Calculated properties

AgBiOTe [P4/nmm]
functional: HSE06 hybrid DFT
formation energy: -0.56 eV per atom